Simulation summary

With PBEsol+DMFT at 600 K with a fixed double counting, we obtain for Fe6Ge2Si [P-62m] a magnetic ions' share of the states at the poorer edge of the gap by DMFT, taken as 0 if there is no gap or a wide band sets it of 0.00 % and a mean lasting moment of the Fe atoms by DMFT of 1.52 μB. With PBEsol+DMFT at 600 K, we obtain for Rb3FeO3 [C2/m] (double counting: following, kelvin: 600) a magnetic ions' share of the states at the poorer edge of the gap by DMFT, taken as 0 if there is no gap or a wide band sets it of 0.00 %. With PBEsol+DMFT at 600 K with no U on the anions, we obtain for Bi2NiO6 [P42/mnm] (double counting: following, bands: pbesol, kelvin: 600) a magnetic ions' share of the states at the poorer edge of the gap by DMFT, taken as 0 if there is no gap or a wide band sets it of 0.00 %. With r²SCAN+DMFT at 600 K with a fixed double counting, we obtain for CaFe4Al8 [I4/mmm] (double counting: fixed, kelvin: 600) a magnetic ions' share of the states at the poorer edge of the gap by DMFT, taken as 0 if there is no gap or a wide band sets it of 0.00 %.